Simulation summary

| Crystal | Symmetry | Functional | Result |
|---|---|---|---|
| Ca2Pd4SiGeBi2 | Amm2 | BEEF-vdW | cell volume V 452.1 Å³; number of atoms in the cell 20; volume per atom 22.61 Å³ |
| MgBe2Cl6 | C2/m | r2SCAN+rVV10 | cell volume V 361.4 Å³; number of formula units Z 2 |
| Ag3AuTe2 | I4132 | r²SCAN | cell volume V 1145 Å³; number of formula units Z 8 |
| Cs2HgP | R-3m | r2SCAN+rVV10 | cell volume V (hexagonal axes, 24 atoms) 933.1 Å³ |
| InB4NSb4 | R3m | DFT-LDA | cell volume V (hexagonal axes) 516.3 Å³; number of atoms in the cell 30 |
| HfNi2Si3 | I4/mmm | r²SCAN | cell volume V (Z = 4) 330.0 Å³ |
| ordered Al0.5Ga1.5Te3 | R-3 | MACE-MPA-0 (machine-learned potential) | cell volume V (hexagonal axes, 30 atoms) 820.6 Å³ |
| Mg32Pt16GaSn15 | Fmm2 | r²SCAN | cell volume V 4961 Å³; number of formula units Z 4 |
| LiO2Cl | Cmcm | r2SCAN+D3(BJ) | cell volume V 213.4 Å³; number of atoms in the cell 16 |
| TmTaIr6 | P4/mmm | r²SCAN | cell volume V (8 atoms) 122.9 Å³ |
| SnBi | Fm-3m | DFT-LDA | cell volume V (8 atoms) 241.9 Å³; volume per atom 30.24 Å³ |
| BaLa3Pd | Pm-3m | GGA-PBEsol | cell volume V (5 atoms) 194.8 Å³ |
| cubic GeTe | Fm-3m | rVV10 | cell volume V 226.3 Å³; number of atoms in the cell 8 |
| HfZr2S3Se3 | P3m1 | r2SCAN+D3(BJ) | cell volume V 216.0 Å³; number of atoms in the cell 9 |
| szomolnokite (FeSO4·H2O) | C2/c | GGA-PBE | cell volume V 384.5 Å³; number of atoms in the cell 36; volume per atom 10.68 Å³ |
| TaAu3Al2 | P4/mmm | r²SCAN | cell volume V 98.52 Å³; number of formula units Z 1; volume per atom 16.42 Å³ |